Cu on Ga in OFF-type silica with 0 Ge
functional: r²SCAN-D4
magnitude of the CO adsorption energy: 151 kJ mol⁻¹
magnitude of the N2 adsorption energy: 70.8 kJ mol⁻¹
magnitude of the CO2 adsorption energy: 43.0 kJ mol⁻¹
maximum diameter of a sphere that can diffuse through: 5.5 Å